DFT results

formula, symmetry, theory, square root of the a-axis mean-square displacement of O at 298 K [Å], rms displacement u_rms of O along [010] at T = 298 K [Å], "u_rms,∥c(O, 298 K) [Å]"
CaGe2O5, Pbam, r2SCAN, 0.077, 0.069, 0.064